Computed values

When Na$_2$HgOBr$_2$ [No. 63] is calculated with r2SCAN+rVV10, the m*$_{DOS}$ (electrons) is 0.57 m0, the effective density of states in the conduction band at 300 K is 1.1e+19 cm⁻³, the energy offset of the second conduction band from the first is 2.43 eV, the m$_h$ is 4.9 m0, the valence-band density-of-states effective mass is 12 m0 and the effective density of states in the valence band at 300 K is 1e+21 cm⁻³. When hole carriers in BaCaMgSbP [No. 36] is calculated with HSE06 + spin-orbit coupling, the Seebeck coefficient at 900 K and a carrier concentration of 1e+18 cm⁻³ is 636 uV/K, the Seebeck coefficient at 900 K and a carrier concentration of 1e+19 cm⁻³ is 444 uV/K, the Seebeck coefficient at 900 K and a carrier concentration of 1e+20 cm⁻³ is 252 uV/K and the Seebeck coefficient at 900 K and a carrier concentration of 1e+21 cm⁻³ is 101 uV/K.